Calculated properties

crystal, space group, method, result
AgSbS2, P21/m, r2SCAN+rVV10, electron mass (at 11° from c) 0.21 m_e; electron mass (along b) 0.48 m_e; electron mass (at 11° from the normal to the bc plane) 0.52 m_e
CeClF₃, C2/m, r2SCAN, electron mass (at 6° from a) 36 m_e
KBiP₄O₁₂, P2₁, r2SCAN, electron mass (at 6° from [10−1]) 1.7 m_e; electron mass (along b) 2.4 m_e; electron mass (at 11° from [101]) 4.9 m_e
C₃₀H₂₄N₁₀O₂, P-1, r2SCAN+rVV10, electron mass (at 4° from [110]) 2.5 m_e; electron mass (along [1−10]) 5.9 m_e; electron mass (at 2° from the normal to the ab plane) 27 m_e
NiSb2Se4, C2/m, r2SCAN+rVV10, electron mass (along a) 0.60 m_e; electron mass (along b) 0.62 m_e; electron mass (normal to the ab plane) 20 m_e
cobalt manganese aluminum oxide CoMnAlO₄, P4₁22, r2SCAN+U, electron mass (in the ab plane) 3.3 m_e
strontium aluminum telluride SrAl₂Te₄, I4/m, r2SCAN+rVV10, electron mass (in the ab plane) 0.48 m_e; electron mass (along c) 0.32 m_e
DyHoTm2N4, P2/m, r2SCAN, electron mass (at 2° from [10−1]) 0.20 m_e; electron mass (across that direction) 0.19 m_e
sodium indium gallium fluoride Na₂InGaF₆, R3, r2SCAN, electron mass (in the ab plane) 0.92 m_e; electron mass (along c) 0.63 m_e
K2GeTe4, P21/c, r2SCAN+rVV10, electron mass (at 4° from the normal to the bc plane) 0.49 m_e; electron mass (along b) 0.58 m_e; electron mass (at 4° from c) 2.5 m_e
CrSiO₃, C2/c, r2SCAN+U, electron mass (along b) 1.9 m_e; electron mass (at 7° from a) 2.0 m_e; electron mass (at 7° from the normal to the ab plane) 7.7 m_e
Re₂O₅(SO₄)₂, Pba2, r2SCAN+rVV10, electron mass (along b) 9.6 m_e; electron mass (along a) 16 m_e
Cm₂O₃, P-3m1, r2SCAN, electron mass (in the ab plane) 0.57 m_e; electron mass (along c) 0.59 m_e
Y-Ta-Pd-Sn compound YTaPd₂Sn₂, Pmn2₁, r2SCAN, electron mass (along c) 0.44 m_e; electron mass (along a) 0.67 m_e; electron mass (along b) 1.2 m_e
copper strontium tin selenide, I222, r2SCAN+rVV10, electron mass (along c) 0.40 m_e; electron mass (along a) 0.44 m_e; electron mass (along b) 0.61 m_e
Np2ONS, P3m1, r2SCAN, electron mass (in the ab plane) 9.2 m_e; electron mass (along c) 42 m_e
potassium bismuth copper bromide KBiCuBr₆, C2, r2SCAN+rVV10, electron mass (along b) 6.2 m_e; electron mass (at 7° from [101]) 14 m_e; electron mass (at 10° from [10−1]) 27 m_e
actinium neptunium oxide AcNpO₄, C2/c, r2SCAN, electron mass (at 12° from c) 9.6 m_e; electron mass (along b) 20 m_e; electron mass (at 12° from the normal to the bc plane) 23 m_e
C₁₈H₁₄Br₄N₂O₆, P-1, r2SCAN+rVV10, electron mass (at 5° from a) 29 m_e; electron mass (at 6° from c) 42 m_e
NaAc2TaS6, R-3, r2SCAN+rVV10, electron mass (in the ab plane) 1.1 m_e; electron mass (along c) 0.91 m_e
silver rhenium chloride Ag₃ReCl₇, Cm, r2SCAN+rVV10, electron mass (at 20° from the normal to the ab plane) 1.3 m_e; electron mass (along b) 4.1 m_e; electron mass (at 20° from a) 6.0 m_e
C₁₀H₁₁BrN₄, P-1, r2SCAN+rVV10, electron mass (at 13° from the normal to the ab plane) 1.9 m_e; electron mass (at 11° from [110]) 9.2 m_e; electron mass (at 22° from the normal to the bc plane) 18 m_e
CaBiS₂Cl, C2/m, r2SCAN+rVV10, electron mass (along b) 0.20 m_e; electron mass (at 7° from c) 0.69 m_e; electron mass (at 7° from the normal to the bc plane) 2.6 m_e
KHC5O4S2, P21/c, r2SCAN+rVV10, electron mass (along b) 1.4 m_e; electron mass (along a) 19 m_e